At the r2SCAN meta-GGA level, Co₂La₅Sb (No. 140) shows a DOS(EF) (with SOC) of 0.46 per eV per atom.
According to r2SCAN meta-GGA, Sn₄Cu₂La₃ (No. 12) has a DOS(EF) (with SOC) of 0.36 per eV per atom.
At the r2SCAN meta-GGA level, TaNbRhCu (Pmmm) shows a DOS(EF) (with SOC) of 0.71 per eV per atom and an E_coh (SOC) of 5.96 eV/atom.
At the r2SCAN meta-GGA level, Pd₅Zr₂Hf (No. 55) shows a DOS(EF) (with SOC) of 0.62 per eV per atom.
According to r2SCAN meta-GGA, Mo₅W₄ (No. 139) has a DOS(EF) (with SOC) of 0.43 per eV per atom.
According to r2SCAN meta-GGA, Sn₄Th₅ (No. 193) has a DOS(EF) (with SOC) of 0.66 per eV per atom.
According to r2SCAN meta-GGA, Ga₅Ir₂La (No. 71) has a DOS(EF) (with SOC) of 0.39 per eV per atom.
At the r2SCAN meta-GGA level, Fe₄TiHf (No. 216) shows a DOS(EF) (with SOC) of 0.59 per eV per atom and an E_coh (SOC) of 5.09 eV/atom.
According to r2SCAN meta-GGA, SnCoSc₃ (No. 194) has a DOS(EF) (with SOC) of 0.27 per eV per atom.
According to r2SCAN meta-GGA, Sn₄Mg₃ (No. 166) has a DOS(EF) (with SOC) of 0.42 per eV per atom.
According to r2SCAN meta-GGA, Sr5Pt2Ag (I4/mcm) has a DOS(EF) (with SOC) of 0.63 per eV per atom.
According to r2SCAN meta-GGA, ScHfRhIr (F-43m) has a DOS(EF) (with SOC) of 0.62 per eV per atom and an E_coh (SOC) of 6.47 eV/atom.
At the r2SCAN meta-GGA level, Al₂AgIr₂FeTi₂ (No. 115) shows a DOS(EF) (with SOC) of 0.44 per eV per atom.
At the r2SCAN meta-GGA level, SnGe3 (P-4m2) shows a DOS(EF) (with SOC) of 0.03 per eV per atom.
According to r2SCAN meta-GGA, UBeAcN₃ (No. 11) has a DOS(EF) (with SOC) of 0.16 per eV per atom.
At the r2SCAN meta-GGA level, BiAg₅Se₅ (No. 12) shows a DOS(EF) (with SOC) of 0.37 per eV per atom.
At the r2SCAN meta-GGA level, Ga₂Au₂Y (No. 139) shows a DOS(EF) (with SOC) of 0.41 per eV per atom.
At the r2SCAN meta-GGA level, Al₂GaAu₃ (No. 11) shows a DOS(EF) (with SOC) of 0.24 per eV per atom.
At the r2SCAN meta-GGA level, Al₃Fe₄Ta (No. 123) shows a DOS(EF) (with SOC) of 0.25 per eV per atom and an E_coh (SOC) of 4.78 eV/atom.
According to r2SCAN+rVV10, La2PTe (R3m) has a DOS(EF) (with SOC) of 0.69 per eV per atom.
At the r2SCAN meta-GGA level, Bi₄Ni₃La₃ (No. 220) shows a DOS(EF) (with SOC) of 0.92 per eV per atom.
According to r2SCAN meta-GGA, CuPtHf₄ (No. 65) has a DOS(EF) (with SOC) of 0.60 per eV per atom and an E_coh (SOC) of 6.00 eV/atom.
At the r2SCAN meta-GGA level, Pt₅TaMg₄ (No. 123) shows a DOS(EF) (with SOC) of 0.34 per eV per atom and an E_coh (SOC) of 4.83 eV/atom.
At the r2SCAN meta-GGA level, Ir₃RuTh₂Si₄ (No. 115) shows a DOS(EF) (with SOC) of 0.45 per eV per atom.